First-principles data

Compound; Space group; Case; Method; Remark; Result
CoMgH₃; Pm3̄m; -; HSE; -; computed band gap 3.44 eV
CaCo₂P₄O₁₄; P1; -; r²SCAN+U; -; volume 11.8 Å³/atom
film of Pt₆Si₅ (001) (P2₁/m) on AlGaN₂ (010) (Pmc2₁) [wurtzite (10-10)]; -; -; r²SCAN+rVV10 with HSE06 band edges; this method failed a lab check: a barrier's change between two metals on one substrate; "electron barrier 1.97 eV; hole barrier 2.42 eV"
PbCaO₂S; P4mm; -; SevenNet-l3i5 (machine-learned potential); -; lowest optical phonon at the zone centre (negative if imaginary) 78.91 cm⁻¹
IrZrLa₂P₂O₂; P4̄m2; -; r²SCAN; -; "interband ε2 (3 eV) 6.5; interband ε2 (5 eV) 7.6"
WNaKS₄; P2₁/m; -; HSE; -; "computed least direct gap 2.60 eV; computed band gap with spin-orbit coupling 2.56 eV; computed least direct gap with spin-orbit coupling 2.60 eV"
ZnRb₂GeCl₆; R3̄; -; HSE; -; "computed least direct gap 3.61 eV; computed band gap with spin-orbit coupling 2.72 eV"
Pd₂SrBa₄; Ima2; -; r²SCAN; -; "nearest neighbours (Ba–Pd) 3.07 Å; nearest neighbours (Sr–Pd) 3.20 Å"
(101)-oriented In₂CuAsSe₂ surface; I4̄m2; terminated by In over As; r²SCAN+rVV10; -; work function 3.55 eV
LiSbS2; R-3; (10-11) surface, ending in Sb over S, from the bulk band edges; r²SCAN; -; surface electron affinity 3.88 eV
Mo₅Fe₄NaO₂₀; P1̄; -; HSE; -; sizes of the largest moments within atomic spheres (Fe) 4.03 μB
Re₃V₃Sb₂; R32; -; AM05; doubtful: it includes the strain energy of another functional's geometry; formation energy 0.11 eV/atom
MoSnCa₂O₆; P2₁/c; -; r²SCAN; -; "rms displacement at 298 K (Ca, a) 0.081 Å; rms displacement at 298 K (Ca, b) 0.077 Å; rms displacement at 298 K (Ca, c) 0.086 Å; rms displacement at 298 K (Sn, a) 0.056 Å; rms displacement at 298 K (Sn, b) 0.055 Å; rms displacement at 298 K (Sn, c) 0.056 Å"
GaLa₂N₃; C2/c; -; r²SCAN; -; "rms displacement along one axis at 298 K (La) 0.074 Å; rms displacement along one axis at 298 K (Ga) 0.064 Å; rms displacement along one axis at 298 K (N) 0.089 Å"
Nb₃Cs₂O₅Cl₇; C2/c; -; r²SCAN+rVV10 shifted to the HSE06 gap; -; "refractive index at long wavelengths 1.97; electronic permittivity 3.90; refractive index at 589 nm 2.05; birefringence at long wavelengths 0.059; birefringence at 589 nm 0.081; Abbe number 16"
Ag2Ga2TeS3; C2; -; r²SCAN; -; electron effective mass 0.17 m_e